Computed values

HSE06 with spin-orbit coupling where it matters, at 300 K gives Ag4MoO4 (space group I-4) (carriers: holes) a density-of-states mass of the holes in HSE06 of 0.62 mₑ.